Computed values

Li2PtIn (No. 216) (wavelength: 532, thickness: 10) was studied in DFT-PBEsol, where its least plasma energy over polarisations equals 7.10 eV, its ratio of the second-greatest to the greatest of the three principal plasma energies equals 1, its reflectance at 532 nm equals 70 %, its plasmonic quality −ε1/ε2 at 532 nm equals 1.56, its lightness L* equals 88 and its redness a* equals 0.00. SrBi2Ti2Nb2O12 (No. 115) was studied in DFT-r2SCAN, where its least plasma energy over polarisations equals 3.51 eV, its ratio of the second-greatest to the greatest of the three principal plasma energies equals 1, its share of sunlight that a flat surface absorbs equals 63 %, its transmittance of daylight through a film 10 nm thick equals 90 %, its plasmonic quality −ε1/ε2 at 633 nm equals 0.00 and its reflectance at 633 nm equals 6 %. LiY3O3N (No. 221) was studied in DFT-r2SCAN, where its least plasma energy over polarisations equals 4.44 eV, its ratio of the second-greatest to the greatest of the three principal plasma energies equals 1, its share of sunlight that a flat surface absorbs equals 44 %, its transmittance of daylight through a film 10 nm thick equals 84 %, its plasmonic quality −ε1/ε2 at 633 nm equals 0.00 and its reflectance at 633 nm equals 10 %.